1. trigonal HgMg2S2Se in #156: GGA-PBEsol (remark: doubtful) mean high-frequency relative permittivity 6.732, orientationally averaged refractive index in the long-wavelength limit 2.595
2. SrYInSnO6 in R3: SOGGA mean high-frequency relative permittivity 4.320, orientationally averaged refractive index in the long-wavelength limit 2.079, optical anisotropy Δn (n_e − n_o) -0.069
3. Sc3In2GaN6 in P3m1, +2.25% shear strain between [1-100] and [0001]: r2SCAN+D3(BJ) mean high-frequency relative permittivity 6.262, orientationally averaged refractive index in the long-wavelength limit 2.502
4. MgTiIrGa in F-43m: GGA-PBEsol (remark: doubtful) mean high-frequency relative permittivity 21.33, mean κ_lat (T = 300 K) 8.075 W/m-K, isotopically pure lattice thermal conductivity κ_pure at 300 K, averaged over x, y and z 8.166 W/m-K, orientationally averaged refractive index in the long-wavelength limit 4.618